crystal	space group	theory	result
CsCeCr2O8 (cesium cerium chromium oxide)	C2/m, no. 12	r²SCAN+U	E_hull 50 meV per atom; calculated density 3.46 g/cc
CsTlRuBr6 (cesium thallium ruthenium bromide)	P312, no. 149	r²SCAN+rVV10	E_hull 103 meV per atom; cohesion energy 2.92 eV per atom; calculated density 4.54 g/cc; energy of formation including the spin-orbit interaction -0.833 eV per atom
BaAuSbSe3	P21/m, no. 11	r²SCAN+rVV10	E_hull 116 meV per atom; cohesion energy 3.68 eV per atom; calculated density 6.97 g/cc; energy of formation including the spin-orbit interaction -0.850 eV per atom
LiCuIn2Te4 (lithium copper indium telluride)	I-4, no. 82	r²SCAN+rVV10	E_hull 6 meV per atom; cohesion energy 3.17 eV per atom; calculated density 5.42 g/cc; energy of formation including the spin-orbit interaction -0.527 eV per atom
Li2PbZnO4	P2/m	r²SCAN	E_hull 45 meV per atom; cohesion energy 3.90 eV per atom; calculated density 6.89 g/cc; energy of formation including the spin-orbit interaction -1.522 eV per atom
perovskite CaZrS3	Pnma, no. 62	r²SCAN	E_hull 29 meV per atom; cohesion energy 5.36 eV per atom; calculated density 3.39 g/cc
CsZnPO4	Pnma, no. 62	r²SCAN	E_hull 15 meV per atom; cohesion energy 4.72 eV per atom; calculated density 4.12 g/cc
Na2Sn2Ge2O7	P-3, no. 147	r²SCAN	E_hull 0.0 meV per atom; cohesion energy 4.57 eV per atom; calculated density 4.62 g/cc; energy of formation including the spin-orbit interaction -1.769 eV per atom
La3Cr2AmV2O12	P2	r²SCAN+U	E_hull 31 meV per atom; calculated density 7.44 g/cc; energy of formation including the spin-orbit interaction -3.131 eV per atom
CsEu(BH4)3	P21212	r²SCAN	E_hull 0.0 meV per atom; cohesion energy 3.36 eV per atom; calculated density 2.85 g/cc
AuCrGeS3	Cmcm, no. 63	r²SCAN	E_hull 96 meV per atom; cohesion energy 3.78 eV per atom; calculated density 6.03 g/cc; energy of formation including the spin-orbit interaction -0.505 eV per atom
Cu2ZnZrS4 (copper zinc zirconium sulfide)	I-42m, no. 121	r²SCAN	E_hull 68 meV per atom; cohesion energy 4.30 eV per atom; calculated density 4.31 g/cc